At the GGA-PBEsol level, NbCo3Si4 (R3) shows a lowest optical phonon at the zone centre (negative if imaginary) of 118.0 cm⁻¹.
At the r²SCAN level, DyMn6Ge6 (P6/mmm) (remark: 4f moments left out) shows a log moment slope with log volume of 1.02 and a hydrostatic bulk modulus of 133 GPa.
According to HSE, the C 1s core level of orthorhombic Mo2C has a binding energy from the Fermi level of 283.13 eV.
At the r²SCAN level, AuSbO4 (C2/c, No. 15) shows an energy above hull of 88 meV/atom, a cohesive energy of 3.69 eV/atom, a density of 6.39 g/cm³ and a formation energy with spin-orbit coupling of -0.805 eV/atom.